Calculated properties

Fm-3m NdN(100) on Pm-3m BaSnO3(100) | r²SCAN+rVV10 with HSE06 band edges (remark: 4f levels left out) | Ev(NdN) - Ev(BaSnO3): 2.06 eV | Ec(NdN) - Ec(BaSnO3): -0.0262 eV